| formula | symmetry | system | theory | result |
|---|---|---|---|---|
| MgPtAu2 | I-4m2, tetragonal | - | r2SCAN | Fermi-level density of states 0.23 per eV per atom |
| RaPa2N4 | Fd-3m | - | r2SCAN | calculated smallest direct gap 2.62 eV; calculated fundamental gap including spin–orbit effects 2.31 eV |
| Sr2ThHfP4 | P2/m, monoclinic | - | r2SCAN+rVV10 | interband imaginary permittivity ε″ at 3 eV 6.4; interband imaginary permittivity ε″ at 5 eV 8.3 |
| MgSn5 | P-62m, hexagonal | +2.25% [0001] uniaxial strain | PBEsol | lattice constant a 5.660 Å; lattice constant c 5.540 Å; crystal density 6.675 g/cm3; mean nearest-neighbour distance 3.242 Å; maximum first-shell bond length around tin 3.360 Å; mean transverse strain ε_trans -0.531 % |